DFT results

Calculations on W7Mo (space group No. 115) with PET-MAD-S 1.6 (machine-learned potential) yield a volume of the conventional unit cell (8 atoms) of 129.0 Å³. Calculations on Zr3HfO8 (space group No. 25) with SevenNet-l3i5 (machine-learned potential) yield a volume of the conventional unit cell (12 atoms) of 139.6 Å³. Calculations on C6H4BrNO (space group No. 4) with rVV10 yield a volume of the conventional unit cell (Z = 2) of 304.2 Å³. With r2SCAN meta-GGA, we obtain for Sc4Ni2RhIn (space group R-3m) a volume of the conventional unit cell (hexagonal axes, 24 atoms) of 422.9 Å³ and a volume per atom of 17.62 Å³. Calculations on Mg2Sc6BO (space group No. 225) with MS0 yield a volume of the conventional unit cell of 800.0 Å³ and a number of formula units Z of 4. Calculations on lime (CaO) with DFT (PBEsol) yield a volume of the conventional unit cell (Z = 4) of 108.9 Å³. With r2SCAN meta-GGA, we obtain for Zr2Ni2IrPtAl2 (space group No. 115) a volume of the conventional unit cell of 122.9 Å³ and a number of formula units Z of 1. Calculations on In5PAs4 (space group No. 160) with GFN1-xTB (tight binding) yield a volume of the conventional unit cell (hexagonal axes, 30 atoms) of 832.8 Å³.